Calculated properties

## Cd0.636Pb0.364Te (F-43m), random alloy
r²SCAN+rVV10 results
remark: The cell didn't keep the structure that is given, since the atoms of one kind of site moved 0.83 Å together, its atoms lie 0.57 Å (rms) from their sites and it was strained by 42%, so its values are those of a distorted form; The semilocal gap was 0.15 eV narrower at other k-points than at the end members' valleys, so the gap is too wide by about that
mean bond length d_av(Cd–Te): 3.05 Å
mean bond length d_av(Pb–Te): 3.19 Å

## Zr0.486Po0.514O2 (Fm-3m), random alloy
r2SCAN results
remark: The cell didn't keep the structure that is given, since its atoms moved up to 0.9 Å from their sites, so its values are those of a distorted form
mean bond length d_av(Zr–O): 2.31 Å
mean bond length d_av(Po–O): 2.43 Å